DFT results

According to r²SCAN+rVV10, tetragonal BrCsF2 (P4/mmm) has a magnetization M of 0.0 μ_B/atom.
At the r2SCAN level, rhombohedral CdAl2Se4 (cadmium aluminum selenide) (R-3m) shows a magnetization M of 0.0 μ_B/atom.
At the HSE06 level, orthorhombic CaGeLi2 (Pmmn) shows a magnetization M of 0.0 μ_B/atom.
According to r2SCAN, InTiNbO6 (P42) has a magnetization M of 0.0 μ_B/atom.
At the r²SCAN+U+rVV10 level, tetragonal Ag2Cl4Fe (I-42m) shows a magnetization M of 0.0 μ_B/atom.
According to r2SCAN, orthorhombic Ru6Sn5Y3 (Immm) has a magnetization M of 0.0 μ_B/atom.
At the r²SCAN+D4 level, trigonal Al2Cl6S6Ti3 (P-31m) shows a magnetization M of 0.0 μ_B/atom.
At the r²SCAN+rVV10 level, 2H-gallium(III) antimonide shows a magnetization M of 0.0 μ_B/atom.
At the PBE level, trigonal CoNiRu (P3m1) ((0001) in-plane biaxial strain of +3%) shows a magnetization M of 0.6 μ_B/atom.
At the r²SCAN+rVV10 level, orthorhombic AuLiSe (Cmcm) shows a magnetization M of 0.0 μ_B/atom.
According to r2SCAN, TaMo3Be8 (P3m1) has a magnetization M of 0.0 μ_B/atom.
According to r2SCAN, orthorhombic Cs2IrO4Pd (Amm2) has a magnetization M of 0.0 μ_B/atom.
At the r²SCAN+rVV10 level, monoclinic CdCu2O4 (P2/c) shows a magnetization M of 0.0 μ_B/atom.
At the r2SCAN level, hexagonal HgO9Os3 (P6/mmm) shows a magnetization M of 0.0 μ_B/atom.
At the r2SCAN level, orthorhombic AuCaIn2 (Cmcm) shows a magnetization M of 0.0 μ_B/atom.
According to r²SCAN+rVV10, Rb2Zr(BO3)2 (R-3m) has a magnetization M of 0.0 μ_B/atom.
According to r2SCAN, tetragonal MgS2Zr (P4/mmm) has a magnetization M of 0.0 μ_B/atom.
According to r2SCAN, TaW3C (P4/mmm) has a magnetization M of 0.0 μ_B/atom.
According to r²SCAN+rVV10, Rb2TeI2Cl4 (C2/m) has a magnetization M of 0.0 μ_B/atom.
At the r2SCAN level, KScSe2 (R-3m) shows a magnetization M of 0.0 μ_B/atom.
According to r2SCAN, rhombohedral C2GaKO6 (R-3) has a magnetization M of 0.0 μ_B/atom.
According to r2SCAN, cubic BiPbPt (P213) has a magnetization M of 0.0 μ_B/atom.
At the r²SCANh level, orthorhombic CdB2O4 (cadmium metaborate) (Pca21) shows a magnetization M of 0.0 μ_B/atom.
According to r²SCAN+rVV10, AlI3 (Imm2) has a magnetization M of 0.0 μ_B/atom.